Calculated properties

formula & symmetry & method & result \\
\hline
rock-salt calcium telluride & - & vdW-DF3-opt2 & unit-cell volume 252.6 Å³; number of formula units Z 4; volume per atom 31.58 Å³ \\
HfGaAl & No. 74 & SG4 & unit-cell volume (Z = 4) 198.9 Å³; volume per atom 16.58 Å³ \\
Zr$_3$Ga$_2$ & No. 127 & PET-MAD-S 1.6 (machine-learned potential) & unit-cell volume 199.9 Å³; number of atoms in the cell 10 \\
In$_2$BP$_3$ & No. 44 & rMS-RPBEl & unit-cell volume (12 atoms) 246.1 Å³ \\
W3MoAl2C2 & P3m1 & r2SCAN meta-GGA & unit-cell volume 105.4 Å³; number of formula units Z 1 \\
stannite-type copper manganese tin selenide & - & PET-OMat-S (machine-learned potential) & unit-cell volume 386.6 Å³; number of atoms in the cell 16; volume per atom 24.16 Å³ \\
PdPu$_2$N$_2$ & No. 139 & r2SCAN meta-GGA & unit-cell volume (10 atoms) 158.7 Å³ \\
ordered Rb$_{0.5}$K$_{0.5}$Se$_{0.5}$S$_{0.5}$ & No. 156 & WC & unit-cell volume 134.7 Å³; number of atoms in the cell 4; volume per atom 33.68 Å³ \\
ordered Hf$_{0.5}$Zr$_{1.5}$NbN$_3$ & No. 156 & MACE-MPA-0 (machine-learned potential) & unit-cell volume (12 atoms) 140.5 Å³ \\
SrBi$_2$O$_4$ & No. 166 & HSE06+D3 & unit-cell volume (hexagonal axes) 391.9 Å³; number of formula units Z 3 \\
Zr$_3$CdC & No. 221 & r2SCAN meta-GGA & unit-cell volume 95.15 Å³; number of formula units Z 1 \\
Sn7Si & Cm & PET-MAD-S 1.6 (machine-learned potential) & unit-cell volume 533.7 Å³; number of formula units Z 2 \\
Zr$_2$PbSi$_3$ & No. 59 & r2SCAN meta-GGA & unit-cell volume 229.8 Å³; number of formula units Z 2; volume per atom 19.15 Å³ \\
BaPtBi & No. 187 & DFT (PBEsol) & unit-cell volume 90.60 Å³; number of formula units Z 1; volume per atom 30.20 Å³ \\
MgLuAlO$_4$ & No. 74 & PET-MAD-S 1.6 (machine-learned potential) & unit-cell volume (28 atoms) 319.9 Å³ \\
V$_3$Al & No. 123 & HSE03 & unit-cell volume (4 atoms) 54.44 Å³; volume per atom 13.61 Å³ \\